DFT results

crystal & symmetry & system & method & result \\
\hline
AlTe & P6₃/mmc, no. 194 & at 600 K & r2SCAN+rVV10 & frequency below which heat is carried in 100 nm grains (50%) 63 cm-1; frequency below which heat is carried in 100 nm grains (90%) 90 cm-1 \\
Ca₂Pd₄GeP₃ & P4̄m2, no. 115 & - & r²SCAN & unscreened plasma energy of free electrons 4.43 eV; least unscreened plasma energy over polarisations 4.20 eV; lowest plasmon 16.65 eV; plasmonic quality −ε1/ε2 at 633 nm 0.75; sunlight absorbed by an opaque piece 39 %; daylight through a 10 nm film 44 % \\